Simulation summary

Q: What does r²SCAN+rVV10 with HSE06 band edges give for Sm incorporated on the Ag sublattice in AgCu₂TaSe₄ in P4̄2m (defect formation energy minimized over growth conditions)?
A: The energy of formation for net charge +2 with the electron chemical potential at the VBM is 1.58 eV, the energy of formation for net charge +1 with the electron chemical potential at the VBM is 2.35 eV, the energy of formation for net charge 0 with the electron chemical potential at the VBM is 3.89 eV and the energy of formation for net charge -1 with the electron chemical potential at the VBM is 6.05 eV.

Q: What does a thermal average over PBEsol's bands (fitted to HSE06's, with spin-orbit coupling) give for chalcopyrite MgSnP2?
A: The hole transport effective mass m*_σ from HSE06 bands is 0.663 m0.

Q: What does DD-RSH-CAM with spin-orbit coupling give for orthorhombic K2TeS2 in No. 36?
A: The calculated energy gap is 2.2 eV.

Task: estimate the r2SCAN meta-GGA result for hexagonal V5Ge3 in No. 193.
Answer: one-dimensional r.m.s. amplitude of vibration of vanadium atoms at 298 K 0.072 Å and one-dimensional r.m.s. amplitude of vibration of germanium atoms at 298 K 0.066 Å

Task: estimate the r2SCAN meta-GGA result for tetragonal MgCuSi2P4 in No. 82.
Answer: average Bader volume per Mg atom 6.5 Å3, average Bader volume per Cu atom 14.6 Å3, average Bader volume per Si atom 9.1 Å3 and average Bader volume per P atom 28.8 Å3

Task: estimate the LDA+U result for murdochite-type Mg6MnO8.
Answer: highest spin moment of any atom 2.617 Bohr magnetons

Task: estimate the r²SCAN+U result for CaV2O5 in Pmmn.
Answer: Ca a-axis RMS displacement at 298 K 0.075 Å, rms vibrational amplitude of Ca in the b direction at 298 K 0.093 Å, Ca c-axis RMS displacement at 298 K 0.085 Å, V a-axis RMS displacement at 298 K 0.063 Å, rms vibrational amplitude of V in the b direction at 298 K 0.060 Å and V c-axis RMS displacement at 298 K 0.076 Å

Task: estimate the r²SCAN+U+rVV10 result for CrO(AsO4) in P21/c.
Answer: minimum chromium–oxygen bond distance d_min 1.54 Å and minimum arsenic–oxygen bond distance d_min 1.68 Å

Q: What does r2SCAN meta-GGA give for tetragonal W2CuAl5 in No. 123?
A: The shear modulus is 118 GPa, the Young's modulus is 286 GPa, the Poisson's ratio σ is 0.22, the density ρ is 8.12 g cm⁻³, the hydrostatic bulk modulus is 168 GPa and the elastic anisotropy index Aᵁ is 0.54.

Q: What does r²SCAN + spin-orbit coupling give for C22H18CuLu2N2O18 in P-1?
A: The m_orb(Cu) for M ∥ [1 0.71 0.28] is 0.022 Bohr magnetons and the m_orb(Cu) for M ∥ [−0.70 1 −0.13] is 0.023 Bohr magnetons.

Task: estimate the r²SCAN+rVV10 result for P63/mmc AuSn(0001) on P-3m1 MgBr2(0001).
Answer: minimum interfacial distance 3.01 Å

Q: What does BEEF-vdW give for stannite copper cadmium tin sulfide in No. 121 (under uniaxial strain of +3.6% in the [100] direction)?
A: The lowest optical phonon frequency at Γ (imaginary shown as negative) is 55.48 1/cm.

Q: What does r2SCAN meta-GGA give for Hf6CuSb2 in P-62m?
A: The avg. Im ε_inter for λ from 800 to 2500 nm is 26.

Q: What does r2SCAN meta-GGA give for Ag2GeS3 in Cc?
A: The maximum phonon wavenumber is 434 1/cm and the highest zone-center longitudinal optical phonon frequency is 434 1/cm.

Task: estimate the r2SCAN meta-GGA result for orthorhombic V2Ni5Ru in No. 55.
Answer: net magnetic moment μ 0.0 μB per atom

Experiment gives MgS (NaCl type, Fm-3m) a zone-centre LO phonon of 430 cm⁻¹.
Task: estimate the r2SCAN meta-GGA result for rhombohedral magnesium sulfide in No. 160.
Answer: wavenumber of the most intense infrared band 338 1/cm, intensity of the strongest infrared line 402 km/mol, sum of IR intensities 762 km/mol and highest longitudinal-optic (LO) polar mode frequency 434 1/cm

When YGe (Cmcm) is measured, the band gap is 0 eV (metallic, no gap).
Q: What does HSEsol give for CrB-type YGe?
A: The calculated energy gap is 0.0 eV.

Q: What does r2SCAN meta-GGA give for Hf3Co2Cu in P4/mmm?
A: The single-crystal elastic constant C11 is 232 GPa, the single-crystal elastic constant C12 is 90.7 GPa, the single-crystal elastic constant C13 is 107 GPa, the single-crystal elastic constant C33 is 230 GPa, the single-crystal elastic constant C44 is 77.7 GPa and the single-crystal elastic constant C66 is 76.0 GPa.

Q: What does r2SCAN meta-GGA give for monoclinic ScAlN2 in No. 12 (cell parameters taken from InAlN2)?
A: The mean NN distance is 2.124 Å and the mean distance between the scandium site and the 6 closest atoms is 2.238 Å.

Q: What does HSE06 + spin-orbit coupling give for holes in the valence band of tetragonal lithium pyrosilicate in No. 113 (remark: The holes are so heavy that they may hop rather than move in bands, which the calculation assumes)?
A: The maximum power factor divided by relaxation time at 300 K is 11 ×10¹⁰ W/(m K² s), the maximum power factor divided by relaxation time at 600 K is 14 ×10¹⁰ W/(m K² s) and the maximum power factor divided by relaxation time at 900 K is 14 ×10¹⁰ W/(m K² s).

Task: estimate the GLLB-SC result for tetragonal MgPbHg2S4 in No. 121.
Answer: average electron effective mass 0.38 m0

Task: estimate the HSE06 hybrid DFT result for BiRuO4 in Cmcm.
Answer: calculated smallest direct gap 2.12 eV

Q: What does DFT (PBEsol) give for tetragonal LiLa2AuO2Te2 in No. 115?
A: The ΔH_f is -2.1 eV atom⁻¹.

Task: estimate the r²SCAN+U result for triclinic Gd5Mo2O12 in No. 1.
Answer: single-crystal elastic constant C11 203 GPa, single-crystal elastic constant C12 91.3 GPa, single-crystal elastic constant C13 115 GPa, single-crystal elastic constant C22 278 GPa, single-crystal elastic constant C23 123 GPa and single-crystal elastic constant C33 257 GPa